Calculated properties

When Ba₃Zn₉In₂ (Immm) is calculated with r²SCAN, the energy above hull (E_hull) is 145 meV atom⁻¹, the atomization energy per atom is 1.93 eV atom⁻¹, the electronic DOS g(E_F) is 0.46 per eV per atom, the band-structure Sommerfeld coefficient γ_band is 15.1 mJ/(mol K²) and the mass per unit volume is 6.25 g/cc.
We ran r²SCAN on Nb₂Rh₆B (Fm3̄m) and found that its energy above hull (E_hull) is 8 meV atom⁻¹, its atomization energy per atom is 6.31 eV atom⁻¹, its electronic DOS g(E_F) is 0.55 per eV per atom, its band-structure Sommerfeld coefficient γ_band is 11.61 mJ/(mol K²) and its mass per unit volume is 10.91 g/cc.